tetragonal Li2Rh2P [P4/mbm, no. 127] by DFT-r2SCAN → rhodium 4d occupation number per atom 8.4, centre of gravity of the occupied Rh 4d states with respect to the Fermi energy -2.94 eV, phosphorus 3p occupation number per atom 3.5, centre of gravity of the occupied P 3p states with respect to the Fermi energy -5.13 eV
tetragonal HoPd2Si2 [I4/mmm, no. 139] by DFT-r2SCAN → holmium 5d occupation number per atom 2.1, centre of gravity of the occupied Ho 5d states with respect to the Fermi energy -2.74 eV, palladium 4d occupation number per atom 9.3, centre of gravity of the occupied Pd 4d states with respect to the Fermi energy -4.00 eV, silicon 3p occupation number per atom 2.9, centre of gravity of the occupied Si 3p states with respect to the Fermi energy -3.74 eV
orthorhombic La2Fe5Si4 [Fmmm, no. 69] by DFT-r2SCAN → silicon 3p occupation number per atom 3.1, centre of gravity of the occupied Si 3p states with respect to the Fermi energy -3.31 eV
hexagonal La3Rh2AgIn3 [P-62m, no. 189] by DFT-r2SCAN → lanthanum 5d occupation number per atom 2.1, centre of gravity of the occupied La 5d states with respect to the Fermi energy -2.15 eV, lanthanum 4f occupation number per atom 0.2, centre of gravity of the occupied La 4f states with respect to the Fermi energy -1.47 eV, rhodium 4d occupation number per atom 8.4, centre of gravity of the occupied Rh 4d states with respect to the Fermi energy -2.08 eV